Calculated properties

| Formula | Space group | Theory | Result |
|---|---|---|---|
| Zr4In3 | P6/mmm | HSE03 | unit cell volume (Z = 1) 154.8 Å³ |
| ordered La3As1.5P0.5 | Cm | SevenNet-0 (machine-learned potential) | unit cell volume 651.1 Å³; number of atoms in the cell 20 |